{"compound": "orthorhombic YOF", "space_group": "Pnma, orthorhombic", "system": "hole carriers", "method": "r2SCAN + SOC", "Seebeck coefficient at 600 K and a carrier concentration of 1e+18 cm⁻³ [μV K⁻¹]": 815, "Seebeck coefficient at 600 K and a carrier concentration of 1e+19 cm⁻³ [μV K⁻¹]": 617, "Seebeck coefficient at 600 K and a carrier concentration of 1e+20 cm⁻³ [μV K⁻¹]": 420, "Seebeck coefficient at 600 K and a carrier concentration of 1e+21 cm⁻³ [μV K⁻¹]": 234}
{"compound": "natisite-type Li₂TiSiO₅", "system": "hole carriers", "method": "r2SCAN + SOC", "Seebeck coefficient at 600 K and a carrier concentration of 1e+18 cm⁻³ [μV K⁻¹]": 657, "Seebeck coefficient at 600 K and a carrier concentration of 1e+19 cm⁻³ [μV K⁻¹]": 460, "Seebeck coefficient at 600 K and a carrier concentration of 1e+20 cm⁻³ [μV K⁻¹]": 267, "Seebeck coefficient at 600 K and a carrier concentration of 1e+21 cm⁻³ [μV K⁻¹]": 114}
{"compound": "tetragonal ScNbSi₂O₈", "space_group": "I4̄m2, tetragonal", "system": "electron transport", "method": "HSE06 + SOC", "Seebeck coefficient at 600 K and a carrier concentration of 1e+18 cm⁻³ [μV K⁻¹]": -773, "Seebeck coefficient at 600 K and a carrier concentration of 1e+19 cm⁻³ [μV K⁻¹]": -575, "Seebeck coefficient at 600 K and a carrier concentration of 1e+20 cm⁻³ [μV K⁻¹]": -377, "Seebeck coefficient at 600 K and a carrier concentration of 1e+21 cm⁻³ [μV K⁻¹]": -185}
{"compound": "high-temperature Ru₂Ge₃", "system": "electron transport", "method": "r2SCAN + SOC", "remark": "The undoped crystal's own electrons and holes change the coefficient by 10 μV/K or more up to 10¹⁹ per cm³ at 600 K and up to 10²⁰ at 900 K, and the second set's often at heavier doping and lower temperature too. Those values, of which some even have their sign reversed, hang on the gap, and on giving electrons and holes the same relaxation time. HSE06 gives these bands a gap of 0.78 eV", "Seebeck coefficient at 600 K and a carrier concentration of 1e+18 cm⁻³ [μV K⁻¹]": 174, "Seebeck coefficient at 600 K and a carrier concentration of 1e+19 cm⁻³ [μV K⁻¹]": -473, "Seebeck coefficient at 600 K and a carrier concentration of 1e+20 cm⁻³ [μV K⁻¹]": -359, "Seebeck coefficient at 600 K and a carrier concentration of 1e+21 cm⁻³ [μV K⁻¹]": -173}
{"compound": "Cs3ZnH5", "space_group": "I4/mcm", "system": "electrons", "method": "HSE06 + SOC", "Seebeck coefficient at 600 K and a carrier concentration of 1e+18 cm⁻³ [μV K⁻¹]": -655, "Seebeck coefficient at 600 K and a carrier concentration of 1e+19 cm⁻³ [μV K⁻¹]": -457, "Seebeck coefficient at 600 K and a carrier concentration of 1e+20 cm⁻³ [μV K⁻¹]": -262, "Seebeck coefficient at 600 K and a carrier concentration of 1e+21 cm⁻³ [μV K⁻¹]": -98}
{"compound": "orthorhombic Cu₂GeS₃", "space_group": "Imm2, orthorhombic", "system": "electron transport", "method": "HSE06 + SOC", "Seebeck coefficient at 600 K and a carrier concentration of 1e+18 cm⁻³ [μV K⁻¹]": -542, "Seebeck coefficient at 600 K and a carrier concentration of 1e+19 cm⁻³ [μV K⁻¹]": -364, "Seebeck coefficient at 600 K and a carrier concentration of 1e+20 cm⁻³ [μV K⁻¹]": -185, "Seebeck coefficient at 600 K and a carrier concentration of 1e+21 cm⁻³ [μV K⁻¹]": -60}
{"compound": "orthorhombic CsLaZnTe₃", "space_group": "Cmcm, orthorhombic", "system": "electron transport", "method": "r2SCAN + SOC", "Seebeck coefficient at 600 K and a carrier concentration of 1e+18 cm⁻³ [μV K⁻¹]": -586, "Seebeck coefficient at 600 K and a carrier concentration of 1e+19 cm⁻³ [μV K⁻¹]": -388, "Seebeck coefficient at 600 K and a carrier concentration of 1e+20 cm⁻³ [μV K⁻¹]": -196, "Seebeck coefficient at 600 K and a carrier concentration of 1e+21 cm⁻³ [μV K⁻¹]": -59}
{"compound": "rhombohedral Ca₃Ta₄O₁₂F₂", "space_group": "R3̄m, rhombohedral", "system": "hole carriers", "method": "HSE06 + SOC", "Seebeck coefficient at 600 K and a carrier concentration of 1e+18 cm⁻³ [μV K⁻¹]": 794, "Seebeck coefficient at 600 K and a carrier concentration of 1e+19 cm⁻³ [μV K⁻¹]": 596, "Seebeck coefficient at 600 K and a carrier concentration of 1e+20 cm⁻³ [μV K⁻¹]": 397, "Seebeck coefficient at 600 K and a carrier concentration of 1e+21 cm⁻³ [μV K⁻¹]": 200}
{"compound": "MgSc₂S₄ thiospinel", "system": "hole carriers", "method": "r2SCAN + SOC", "Seebeck coefficient at 600 K and a carrier concentration of 1e+18 cm⁻³ [μV K⁻¹]": 687, "Seebeck coefficient at 600 K and a carrier concentration of 1e+19 cm⁻³ [μV K⁻¹]": 489, "Seebeck coefficient at 600 K and a carrier concentration of 1e+20 cm⁻³ [μV K⁻¹]": 296, "Seebeck coefficient at 600 K and a carrier concentration of 1e+21 cm⁻³ [μV K⁻¹]": 131}
{"compound": "tetragonal CaHI", "space_group": "P4/nmm, tetragonal", "system": "hole carriers", "method": "r2SCAN + SOC", "Seebeck coefficient at 600 K and a carrier concentration of 1e+18 cm⁻³ [μV K⁻¹]": 591, "Seebeck coefficient at 600 K and a carrier concentration of 1e+19 cm⁻³ [μV K⁻¹]": 394, "Seebeck coefficient at 600 K and a carrier concentration of 1e+20 cm⁻³ [μV K⁻¹]": 209, "Seebeck coefficient at 600 K and a carrier concentration of 1e+21 cm⁻³ [μV K⁻¹]": 89}
{"compound": "LiB13C2", "space_group": "Imma", "system": "electrons", "method": "HSE06 + SOC", "Seebeck coefficient at 600 K and a carrier concentration of 1e+18 cm⁻³ [μV K⁻¹]": -655, "Seebeck coefficient at 600 K and a carrier concentration of 1e+19 cm⁻³ [μV K⁻¹]": -457, "Seebeck coefficient at 600 K and a carrier concentration of 1e+20 cm⁻³ [μV K⁻¹]": -264, "Seebeck coefficient at 600 K and a carrier concentration of 1e+21 cm⁻³ [μV K⁻¹]": -105}
{"compound": "orthorhombic MgOs₃B₄", "space_group": "Cmcm, orthorhombic", "system": "electron transport", "method": "HSE06 + SOC", "Seebeck coefficient at 600 K and a carrier concentration of 1e+18 cm⁻³ [μV K⁻¹]": -3, "Seebeck coefficient at 600 K and a carrier concentration of 1e+19 cm⁻³ [μV K⁻¹]": -3, "Seebeck coefficient at 600 K and a carrier concentration of 1e+20 cm⁻³ [μV K⁻¹]": -2, "Seebeck coefficient at 600 K and a carrier concentration of 1e+21 cm⁻³ [μV K⁻¹]": 3}
{"compound": "orthorhombic TlBF₄", "space_group": "Pnma, orthorhombic", "system": "electron transport", "method": "r2SCAN + SOC", "Seebeck coefficient at 600 K and a carrier concentration of 1e+18 cm⁻³ [μV K⁻¹]": -648, "Seebeck coefficient at 600 K and a carrier concentration of 1e+19 cm⁻³ [μV K⁻¹]": -450, "Seebeck coefficient at 600 K and a carrier concentration of 1e+20 cm⁻³ [μV K⁻¹]": -257, "Seebeck coefficient at 600 K and a carrier concentration of 1e+21 cm⁻³ [μV K⁻¹]": -97}
{"compound": "sarcopside-type Mg₃(PO₄)₂", "system": "hole carriers", "method": "HSE06 + SOC", "remark": "The holes are so heavy that they may hop rather than move in bands, which the calculation assumes", "Seebeck coefficient at 600 K and a carrier concentration of 1e+18 cm⁻³ [μV K⁻¹]": 832, "Seebeck coefficient at 600 K and a carrier concentration of 1e+19 cm⁻³ [μV K⁻¹]": 634, "Seebeck coefficient at 600 K and a carrier concentration of 1e+20 cm⁻³ [μV K⁻¹]": 435, "Seebeck coefficient at 600 K and a carrier concentration of 1e+21 cm⁻³ [μV K⁻¹]": 234}
{"compound": "rhombohedral BaNiF₆", "space_group": "R3̄m, rhombohedral", "system": "electron transport", "method": "r2SCAN+U + SOC", "Seebeck coefficient at 600 K and a carrier concentration of 1e+18 cm⁻³ [μV K⁻¹]": -865, "Seebeck coefficient at 600 K and a carrier concentration of 1e+19 cm⁻³ [μV K⁻¹]": -667, "Seebeck coefficient at 600 K and a carrier concentration of 1e+20 cm⁻³ [μV K⁻¹]": -468, "Seebeck coefficient at 600 K and a carrier concentration of 1e+21 cm⁻³ [μV K⁻¹]": -269}
{"compound": "HgBeTe2", "space_group": "I-42d", "system": "holes", "method": "HSE06 + SOC", "Seebeck coefficient at 600 K and a carrier concentration of 1e+18 cm⁻³ [μV K⁻¹]": 540, "Seebeck coefficient at 600 K and a carrier concentration of 1e+19 cm⁻³ [μV K⁻¹]": 344, "Seebeck coefficient at 600 K and a carrier concentration of 1e+20 cm⁻³ [μV K⁻¹]": 164, "Seebeck coefficient at 600 K and a carrier concentration of 1e+21 cm⁻³ [μV K⁻¹]": 57}
{"compound": "tetragonal Sr₃BN₃", "space_group": "P4/mmm, tetragonal", "system": "hole carriers", "method": "r2SCAN + SOC", "remark": "The undoped crystal's own electrons and holes change the coefficient by 10 μV/K or more up to 10¹⁸ per cm³ at 900 K, and the second set's often at heavier doping and lower temperature too. Those values hang on the gap, and on giving electrons and holes the same relaxation time. r2SCAN usually makes a gap too narrow. HSE06 gives these bands a gap of 1.30 eV", "Seebeck coefficient at 600 K and a carrier concentration of 1e+18 cm⁻³ [μV K⁻¹]": 648, "Seebeck coefficient at 600 K and a carrier concentration of 1e+19 cm⁻³ [μV K⁻¹]": 451, "Seebeck coefficient at 600 K and a carrier concentration of 1e+20 cm⁻³ [μV K⁻¹]": 256, "Seebeck coefficient at 600 K and a carrier concentration of 1e+21 cm⁻³ [μV K⁻¹]": 79}
{"compound": "In7GaO12", "space_group": "C2/c", "system": "holes", "method": "HSE06 + SOC", "remark": "The holes are so heavy that they may hop rather than move in bands, which the calculation assumes", "Seebeck coefficient at 600 K and a carrier concentration of 1e+18 cm⁻³ [μV K⁻¹]": 843, "Seebeck coefficient at 600 K and a carrier concentration of 1e+19 cm⁻³ [μV K⁻¹]": 645, "Seebeck coefficient at 600 K and a carrier concentration of 1e+20 cm⁻³ [μV K⁻¹]": 447, "Seebeck coefficient at 600 K and a carrier concentration of 1e+21 cm⁻³ [μV K⁻¹]": 250}
{"compound": "monoclinic CdAl₄O₇", "space_group": "C2/c, monoclinic", "system": "hole carriers", "method": "r2SCAN + SOC", "Seebeck coefficient at 600 K and a carrier concentration of 1e+18 cm⁻³ [μV K⁻¹]": 721, "Seebeck coefficient at 600 K and a carrier concentration of 1e+19 cm⁻³ [μV K⁻¹]": 522, "Seebeck coefficient at 600 K and a carrier concentration of 1e+20 cm⁻³ [μV K⁻¹]": 323, "Seebeck coefficient at 600 K and a carrier concentration of 1e+21 cm⁻³ [μV K⁻¹]": 111}
{"compound": "cubic BaSi₂", "space_group": "P4₃32, cubic", "system": "hole carriers", "method": "r2SCAN + SOC", "remark": "The undoped crystal's own electrons and holes change the coefficient by 10 μV/K or more up to 10¹⁸ per cm³ at 300 K, up to 10²⁰ at 600 K and up to 10²⁰ at 900 K, and the second set's often at heavier doping and lower temperature too. Those values hang on the gap, and on giving electrons and holes the same relaxation time. r2SCAN usually makes a gap too narrow. HSE06 gives these bands a gap of 0.36 eV", "Seebeck coefficient at 600 K and a carrier concentration of 1e+18 cm⁻³ [μV K⁻¹]": 136, "Seebeck coefficient at 600 K and a carrier concentration of 1e+19 cm⁻³ [μV K⁻¹]": 159, "Seebeck coefficient at 600 K and a carrier concentration of 1e+20 cm⁻³ [μV K⁻¹]": 170, "Seebeck coefficient at 600 K and a carrier concentration of 1e+21 cm⁻³ [μV K⁻¹]": 42}
{"compound": "ilmenite-type CuVO3", "space_group": "R-3", "system": "electrons", "method": "HSE06 + SOC", "Seebeck coefficient at 600 K and a carrier concentration of 1e+18 cm⁻³ [μV K⁻¹]": -824, "Seebeck coefficient at 600 K and a carrier concentration of 1e+19 cm⁻³ [μV K⁻¹]": -625, "Seebeck coefficient at 600 K and a carrier concentration of 1e+20 cm⁻³ [μV K⁻¹]": -427, "Seebeck coefficient at 600 K and a carrier concentration of 1e+21 cm⁻³ [μV K⁻¹]": -232}
{"compound": "rhombohedral Rh₃InSnSe₂", "space_group": "R3̄m, rhombohedral", "system": "hole carriers", "method": "r2SCAN + SOC", "remark": "The undoped crystal's own electrons and holes change the coefficient by 10 μV/K or more up to 10²⁰ per cm³ at 300 K, up to 10²¹ at 600 K and up to 10²¹ at 900 K, and the second set's often at heavier doping and lower temperature too. Those values, of which some even have their sign reversed, hang on the overlap, and on giving electrons and holes the same relaxation time. r2SCAN can close a real gap. HSE06 gives these bands no gap", "Seebeck coefficient at 600 K and a carrier concentration of 1e+18 cm⁻³ [μV K⁻¹]": -17, "Seebeck coefficient at 600 K and a carrier concentration of 1e+19 cm⁻³ [μV K⁻¹]": -16, "Seebeck coefficient at 600 K and a carrier concentration of 1e+20 cm⁻³ [μV K⁻¹]": -13, "Seebeck coefficient at 600 K and a carrier concentration of 1e+21 cm⁻³ [μV K⁻¹]": 30}
{"compound": "Cu2MgSiTe3S", "space_group": "Cm", "system": "electrons", "method": "r2SCAN + SOC", "Seebeck coefficient at 600 K and a carrier concentration of 1e+18 cm⁻³ [μV K⁻¹]": -528, "Seebeck coefficient at 600 K and a carrier concentration of 1e+19 cm⁻³ [μV K⁻¹]": -334, "Seebeck coefficient at 600 K and a carrier concentration of 1e+20 cm⁻³ [μV K⁻¹]": -169, "Seebeck coefficient at 600 K and a carrier concentration of 1e+21 cm⁻³ [μV K⁻¹]": -90}
{"compound": "monoclinic ZrTi₂Ni₄As₄", "space_group": "Pm, monoclinic", "system": "electron transport", "method": "r2SCAN + SOC", "remark": "The undoped crystal's own electrons and holes change the coefficient by 10 μV/K or more up to 10²¹ per cm³ at 300 K, up to 10²¹ at 600 K and up to 10²¹ at 900 K, and the second set's often at heavier doping and lower temperature too. Those values hang on the overlap, and on giving electrons and holes the same relaxation time. r2SCAN can close a real gap. HSE06 gives these bands no gap", "Seebeck coefficient at 600 K and a carrier concentration of 1e+18 cm⁻³ [μV K⁻¹]": -2, "Seebeck coefficient at 600 K and a carrier concentration of 1e+19 cm⁻³ [μV K⁻¹]": -2, "Seebeck coefficient at 600 K and a carrier concentration of 1e+20 cm⁻³ [μV K⁻¹]": -6, "Seebeck coefficient at 600 K and a carrier concentration of 1e+21 cm⁻³ [μV K⁻¹]": -34}